DFT results

BiOCl(001) on a tetragonal MoO<sub>2</sub>(100) substrate by r2SCAN+rVV10 (remark: an idealized interface; this method failed its lab check) => reciprocal of the relaxed-ion interface capacitance per unit area 11.0 m²/F, ΔEOT (relaxed ions) 3.8 Å
tetragonal Pd<sub>4</sub>Ni [I4/mmm], under uniaxial strain of +2% in the [110] direction by r²SCAN => wavenumber of the lowest-lying optical phonon at the Brillouin zone centre (negative if imaginary) -28.73 cm⁻¹